Simulation summary

YScO₂Se (space group No. 11), V_Se center | r2SCAN with HSE06 band edges (remark: further charges may be stable) | zero phonon line (electron capture at charge +2): 1.65 eV | relaxation energy (electron capture at charge +2): 0.60 eV | mean phonon energy (electron capture at charge +2): 37 meV | lower bound on the Huang Rhys factor (electron capture at charge +2): 16.3 | classical barrier to nonradiative capture (electron capture at charge +2): 0.46 eV | emission peak if radiative (electron capture at charge +2): 1.05 eV
Ca3Ti2O7 (space group Cmc21), Ti on Ca's site, site 8b at 0.19 0.24 0.08 | r2SCAN with HSE06 band edges (remark: further charges may be stable) | zero phonon line (hole capture at charge +1): 3.81 eV | relaxation energy (hole capture at charge +1): 0.98 eV | mean phonon energy (hole capture at charge +1): 68 meV | lower bound on the Huang Rhys factor (hole capture at charge +1): 14.4 | classical barrier to nonradiative capture (hole capture at charge +1): 2.04 eV | emission peak if radiative (hole capture at charge +1): 2.83 eV
Rb₂PtCl₆ (rubidium chloroplatinate) (space group No. 225), Sr_Rb center | r2SCAN+rVV10 with HSE06 band edges (remark: further charges may be stable) | zero phonon line (hole capture at charge 0): 2.10 eV | relaxation energy (hole capture at charge 0): 0.95 eV | mean phonon energy (hole capture at charge 0): 25 meV | lower bound on the Huang Rhys factor (hole capture at charge 0): 38.5 | classical barrier to nonradiative capture (hole capture at charge 0): 0.34 eV | emission peak if radiative (hole capture at charge 0): 1.14 eV
2H-WSe2 (space group P63/mmc), F on Se's site | r2SCAN+rVV10 with HSE06 band edges | zero phonon line (hole capture at charge 0): 0.82 eV | relaxation energy (hole capture at charge 0): 0.42 eV | mean phonon energy (hole capture at charge 0): 19 meV | lower bound on the Huang Rhys factor (hole capture at charge 0): 22.2 | classical barrier to nonradiative capture (hole capture at charge 0): 0.10 eV | emission peak if radiative (hole capture at charge 0): 0.40 eV